DFT results

Task: estimate the HSE06 result for the cubic SiGe (110)/tetragonal ZnSnP2 (110) heterointerface (remark: not checked against measurements).
Answer: valence band offset (SiGe relative to ZnSnP2) 0.59 eV

Q: What does PET-MAD-S 1.6 (machine-learned potential) give for Cd6 Mg1 S6 Se2 Zn1 (Fmm2, no. 42) (biaxially strained by +1.2% in the (010) plane)?
A: The energy relative to the unstrained structure is 2.032 meV/atom and the average in-plane stress (tensile positive) is 1.080 GPa.

Q: What does HSE06 give for intermetallic Li3Ga (Fm-3m, no. 225) (-3.6% biaxial strain in (110), no Poisson relaxation)?
A: The calculated VBM–CBM gap is 0.00 eV.

Q: What does PBEsol give for lanthanum bismuth selenide (La3Bi2Se) (Immm, no. 71) (using the La3Bi2Te cell parameters)?
A: The frequency of the lowest Γ-point optical mode (negative values denote imaginary frequencies) is 50.47 cm⁻¹.